EAM (force field) gives CoFe₂Ni in P6̄m2 a conventional cell volume of 45.05 Å³ and a number of formula units Z of 1.
r2SCAN meta-GGA gives Al₆ScZr₂ in P6/mmm a cell volume V (Z = 1) of 162.0 Å³.
r²SCAN+rVV10 gives Tl5Cd8Te5F11 in P-4m2 a volume of the unit cell (29 atoms) of 654.0 Å³.
r2SCAN meta-GGA predicts that F₃MoNa₃O₃ in R3 has a unit-cell volume (hexagonal axes) of 393.6 Å³ and a number of atoms in the cell of 30.
r2SCAN meta-GGA predicts that HfKLuSe₄ in P2/m has a conventional cell volume of 213.2 Å³ and a number of atoms in the cell of 7.
r²SCAN+rVV10 predicts that Ba3In2Te4 in P-3m1 has a cell volume of 352.6 Å³ and a number of atoms in the cell of 9.
r²SCAN+U gives FeO₅ScTa in P2₁ a cell volume V of 411.8 Å³ and a number of formula units Z of 4.
DFT (PBE) gives AlBiV in P3₁12 a unit cell volume of 169.3 Å³, a number of formula units Z of 3 and a volume per atom of 18.81 Å³.
r²SCAN+rVV10 predicts that CdGeCl4 in C2/m has a unit cell volume of 299.9 Å³ and a number of atoms in the cell of 12.
DFT (PBE) predicts that Ni16Cd6Ge7 in Fm-3m has a volume of the conventional unit cell (116 atoms) of 1571 Å³.
SevenNet-l3i5 (machine-learned potential) predicts that BAlAsSb in P3m1 has a cell volume V of 84.78 Å³, a number of atoms in the cell of 4 and a volume per atom of 21.19 Å³.
r²SCAN+rVV10 predicts that NbNi₃Se₅ in C2/m has a unit cell volume of 640.8 Å³, a number of atoms in the cell of 36 and a volume per atom of 17.80 Å³.
PBEsol+D3 predicts that KPSn in R3m has a unit cell volume (hexagonal axes) of 253.0 Å³ and a number of formula units Z of 3.
r2SCAN meta-GGA predicts that CoNi₃Si₈ in Pm3̄m has a unit cell volume (12 atoms) of 153.2 Å³.
r2SCAN meta-GGA gives Bi4MgO8 in P1 a volume of the conventional unit cell (13 atoms) of 202.5 Å³.
HSE06 hybrid DFT predicts that Cd₃Hg₂Se₄Te in Imm2 has a unit cell volume of 607.9 Å³ and a number of formula units Z of 2.